Calculated properties

Calculations on CoZnSn in Ama2 with MACE-MPA-0 (machine-learned potential) yield a volume of the unit cell (Z = 4) of 207.5 Å³. Calculations on B3Al4As6P in Imm2 with PET-OMAD-S (machine-learned potential) yield a volume of the unit cell of 511.7 Å³ and a number of formula units Z of 2. Calculations on CePdGa6 in P4/mmm with MACE-MPA-0 (machine-learned potential) yield a volume of the unit cell (8 atoms) of 154.4 Å³. With HSE06, we obtain for Zn2Ta2NF11 in C2 a volume of the unit cell (Z = 6) of 1510 Å³. Calculations on LuScCu2O2Te2 in P4mm with SevenNet-l3i5 (machine-learned potential) yield a volume of the unit cell (Z = 1) of 143.1 Å³. Calculations on CaFe2AsP in I4mm with r2SCAN yield a volume of the unit cell of 173.7 Å³ and a number of formula units Z of 2. With PBE+D3(BJ), we obtain for InB3N4 in Pmm2 a volume of the unit cell (Z = 1) of 89.35 Å³. With SevenNet-0 (machine-learned potential), we obtain for Fe4NiPt5Cu2 in I4/mmm a volume of the unit cell of 320.2 Å³ and a number of atoms in the cell of 24.